Cu$_{2}$Ir$_{2}$Pt (C2/m) by r2SCAN meta-GGA => unit cell volume 135.4 Å³, number of formula units Z 2
Co$_{3}$O$_{4}$ (cobaltosic oxide) (Fd$\bar{3}$m) by CHGNet 0.3.0 (machine-learned potential) => conventional cell volume (Z = 8) 541.8 Å³
indium gallium aluminum phosphide (In2GaAlP4) (P-4m2, no. 115) by SevenNet-l3i5 (machine-learned potential) => cell volume V 188.3 Å³, number of formula units Z 1, volume per atom 23.54 Å³
Cd2ClF3 (Cmcm) by HSE06 hybrid DFT => unit-cell volume 421.7 Å³, number of formula units Z 4, volume per atom 17.57 Å³
CGe$_{5}$Sn$_{2}$ (P3m1) by MS2 => volume of the conventional unit cell (8 atoms) 179.7 Å³
Al$_{2}$SbTe$_{4}$ (P4/nnc) by r²SCAN+rVV10 => unit cell volume 915.6 Å³, number of atoms in the cell 28, volume per atom 32.70 Å³
Ag$_{2}$AlTi (Fm$\bar{3}$m) by SevenNet-0 (machine-learned potential) => unit cell volume 270.3 Å³, number of atoms in the cell 16, volume per atom 16.89 Å³
In$_{3}$S$_{4}$Sb$_{2}$Sc$_{3}$ (P$\bar{1}$) by PET-OMat-S (machine-learned potential) => unit cell volume 298.9 Å³, number of formula units Z 1
Ge2SbAsTe5 (P3m1) by rev-vdW-DF2 => volume of the unit cell 259.3 Å³, number of formula units Z 1
Au$_{2}$In$_{2}$Mg$_{5}$Rh (P4/mbm) by r2SCAN meta-GGA => volume of the conventional unit cell 399.2 Å³, number of formula units Z 2, volume per atom 19.96 Å³
ThNF (thorium nitride fluoride) (R$\bar{3}$m) by r2SCAN meta-GGA => unit cell volume (hexagonal axes, Z = 6) 310.0 Å³
C$_{2}$NTaTi$_{2}$ (P$\bar{3}$m1) by r2SCAN meta-GGA => volume of the conventional unit cell 61.86 Å³, number of atoms in the cell 6
Pd$_{2}$Si$_{2}$Sr (I4/mmm) by r2SCAN meta-GGA => cell volume V 185.1 Å³, number of atoms in the cell 10
wurtzite GaAs (P63mc) by DFT (PBEsol) => unit-cell volume (4 atoms) 90.75 Å³
AlGa$_{4}$InSb$_{6}$ (Cm) by DFT-LDA => unit cell volume (Z = 2) 692.2 Å³
Ir$_{5}$Nb$_{3}$ (Cmmm) by r2SCAN meta-GGA => unit cell volume (Z = 2) 246.9 Å³
BaIr2B2 (I4/mmm) by r2SCAN meta-GGA => cell volume V (10 atoms) 177.7 Å³
AlCdSSb (R3m) by HSE06 hybrid DFT => volume of the unit cell (hexagonal axes, 12 atoms) 328.2 Å³
CaTiBr6 (C2) by rev-vdW-DF2 => unit cell volume (Z = 2) 497.1 Å³
Ag$_{2}$Au$_{4}$Ca (I4/mmm) by PET-OMAD-S (machine-learned potential) => unit-cell volume 264.1 Å³, number of atoms in the cell 14
Al$_{10}$Ba$_{6}$In$_{2}$O$_{25}$ (C2) by r2SCAN meta-GGA => unit cell volume (Z = 2) 1312 Å³
C$_{4}$Hf$_{8}$PbTl$_{3}$ (Pmm2) by r2SCAN meta-GGA => unit cell volume 284.5 Å³, number of atoms in the cell 16
Ce$_{2}$Se$_{6}$Tl$_{3}$U (C2/m) by r²SCAN+rVV10 => unit cell volume 737.0 Å³, number of atoms in the cell 24
BaSn$_{5}$ (P6/mmm) by PET-OMAD-S (machine-learned potential) => cell volume V 174.5 Å³, number of atoms in the cell 6